First-principles data

r2SCAN + SOC gives ullmannite-type BiIrSe (remark: The undoped crystal's own electrons and holes change the coefficient by 10 μV/K or more up to 10¹⁸ per cm³ at 600 K and up to 10¹⁹ at 900 K, and the second set's often at heavier doping and lower temperature too. Those values hang on the gap, and on giving electrons and holes the same relaxation time. r2SCAN usually makes a gap too narrow. HSE06 gives these bands a gap of 1.00 eV) an intrinsic S at T = 300 K (DOS scattering model) of -122 μV/K, an intrinsic S at T = 600 K (DOS scattering model) of -83 μV/K and an intrinsic S at T = 900 K (DOS scattering model) of -41 μV/K.
r²SCAN predicts that Zn2InRuO6 (C2/c) has a calculated energy band gap of 1.1 eV.
r2SCAN with HSE06's shift predicts that a-Hf0.55Nb0.4Zr0.05O2.2 (remark: a learned potential made the glass) has a calculated Tauc gap of 4.289 eV and a n (λ = 633 nm) of 2.189.
r²SCAN predicts that SrMg2Ag2 (I4/mmm) has a real permittivity ε′ at 633 nm of -17 and an Im(ε) at 633 nm of 7.4.
r²SCAN gives monoclinic RbH2PO4 (P2_1/c) a C46 of -1.8 GPa.
r²SCAN predicts that pyrochlore Y2Zr2O7 has a bulk/shear modulus ratio of 1.83, a longitudinal wave velocity of 7.50 km/s, a vt of 4.22 km/s, a mean sound velocity vm of 4.69 km/s, a Debye temp. of 592 K and a minimum lattice thermal conductivity of 1.6 W/(m·K).
r2SCAN+rVV10 predicts that LaIBrF (R3m) has a shortest La–F distance of 2.45 Å, a shortest Br–F distance of 3.12 Å and a shortest La–I distance of 3.33 Å.
r²SCAN gives Yb4Mg3H14 (P-62m) an avg. Bader charge (Yb) of 1.49 e, an avg. Bader charge (Mg) of 1.67 e and an avg. Bader charge (H) of -0.78 e.
r2SCAN+rVV10 predicts that Y8GaTe4S3 (R-3m) has a N(EF) with SOC of 0.26 per eV per atom.
r²SCAN gives HfSb (P2_13) a net magnetic moment μ of 0.0 μB per atom.
r2SCAN+rVV10 shifted to the HSE06 gap predicts that NpBr4F (I4/m) has a calculated absorption onset energy minus bandgap of 0.16 eV, a direct-transition absorption onset at α = 10 × 10⁴ cm⁻¹ of 2.11 eV, a direct absorption coefficient at 589 nm of 9.8 per μm and an ideal solar cell efficiency η (thickness L = 0.5 μm, direct absorption) of 24.0 %.
r²SCAN predicts that a dilute Fe impurity in Cu3SbSe4 (I-42m) (remark: it replaces Sb; with a chemical potential of -0.5 eV for the replaced atom) has a solution energy referenced to the solute's elemental chemical potential of -0.89 eV.
r²SCAN predicts that LaAgAsF (P4/nmm) has a shortest La–F distance of 2.60 Å and a shortest Ag–As distance of 2.75 Å.
In experiments on AlAs (F-43m), the shear modulus is 44 GPa and the Young's modulus is 116 GPa. r2SCAN+rVV10 gives NiAs-type AlAs (P63/mmc) a modulus of rigidity (G) of 44 GPa and a tensile modulus of 113 GPa.
r2SCAN+rVV10 shifted to the HSE06 gap predicts that InF (P6_3/m) has a calculated absorption onset energy minus bandgap of 0.61 eV, a direct-transition absorption onset at α = 10 × 10⁴ cm⁻¹ of 2.02 eV and an ideal solar cell efficiency η (thickness L = 0.5 μm, direct absorption) of 14.5 %.
r2SCAN shifted to the HSE06 gap gives Hf3Ni4Sb2As2 (I-42m) a refractive index in the long-wavelength limit of 4.07, an ε_inf of 16.6, a 589 nm refractive index of 4.61, a Δn (long-wavelength limit) of 0.125, a Δn(589 nm) of 0.098 and a direct-transition absorption onset at α = 1 × 10⁴ cm⁻¹ of 1.31 eV.
r2SCAN + SOC predicts that CsCuO (Cmcm) (remark: The undoped crystal's own electrons and holes change the coefficient by 10 μV/K or more up to 10¹⁸ per cm³ at 900 K, and the second set's often at heavier doping and lower temperature too. Those values hang on the gap, and on giving electrons and holes the same relaxation time. r2SCAN usually makes a gap too narrow. HSE06 gives these bands a gap of 2.20 eV) has a Seebeck coefficient along a at zero doping and T = 600 K of -842 μV/K, a Seebeck coefficient along a at zero doping and T = 900 K of -693 μV/K, an intrinsic b-axis thermopower at 600 K of -1067 μV/K, an intrinsic b-axis thermopower at 900 K of -799 μV/K, an undoped c-axis Seebeck coefficient at 600 K of 158 μV/K and an undoped c-axis Seebeck coefficient at 900 K of 125 μV/K.
HSE06 + SOC gives electrons in the conduction band of ordered CuIn0.5Ga0.5Te2 (I-4) a peak relaxation-time-normalized power factor at 300 K of 9.5 ×10¹⁰ W/(m K² s), a peak relaxation-time-normalized power factor at 600 K of 32 ×10¹⁰ W/(m K² s) and a peak relaxation-time-normalized power factor at 900 K of 56 ×10¹⁰ W/(m K² s).
r²SCAN predicts that ZrMnNiAl5 (I4mm) has a theoretical density of 4.70 g/cc.
GGA-PBEsol predicts that Ir5Al4Ge (P4/mmm) (+1% uniaxial deformation along [110]) has a wavenumber of the lowest-lying optical phonon at the Brillouin zone centre (negative if imaginary) of 30.20 cm^-1.
r²SCAN gives La6Mg23As (Fm-3m) a partial DOS of La 5d states at EF per eV and La atom of 1.59, a partial DOS of La 4f states at EF per eV and La atom of 0.10, a partial DOS of As 4s states at EF per eV and As atom of 0.009 and a partial DOS of As 4p states at EF per eV and As atom of 0.053.
r2SCAN+rVV10 with HSE06 band edges gives the ScAlO3(100) [Pnma]/SbI3(10-11) [R-3] heterojunction a valence band step from SbI3 to ScAlO3 of -2.19 eV and a conduction band step from SbI3 to ScAlO3 of 2.16 eV.
r²SCAN predicts that TlFeTiS3 (P-1) has an avg. Bader charge (Tl) of 0.67 e, an avg. Bader charge (Fe) of 0.79 e, an avg. Bader charge (Ti) of 1.75 e and an avg. Bader charge (S) of -1.07 e.
r²SCAN gives the point defect Bi_Nb in a-O-Nb (28.6 at.% Nb, balance O) (mean value for the sites sampled) (remark: the same calculation in HSE06 failed its lab check; a learned potential made the glass) an E(+/0) - E_VBM of 0.91 eV, an E(0/−) - E_VBM of 1.81 eV, an E(−/2−) - E_VBM of 0.60 eV, an E(2−/3−) - E_VBM of 3.23 eV, an E(0/2−) - E_VBM of 1.20 eV and an E(+/2−) - E_VBM of 1.11 eV.